[HSE06] CPbSi4 in Imm2, No. 44, -2.4% [010] uniaxial strain: lowest q = 0 optical phonon frequency ν_opt (minus sign if imaginary) = 61.25 cm-1